Simulation summary

crystal & symmetry & system & method & remark & electron effective mass [m₀] \\
\hline
Ca2AlGaSn2H2 & P3m1 & - & SG4 & doubtful: the gap is so narrow that the bands may be inverted & 0.29 \\
Rb2AgPuCl6 & I4/m & - & r2SCAN+rVV10 & - & 10.00 \\
Mg2UTeO8 & Cmmm & - & r2SCAN & - & 25.00 \\
ordered Ba0.5Sr0.5O2 & C2/m & m/n superlattice, m = 1, n = 1 & PBEsol & - & 0.58 \\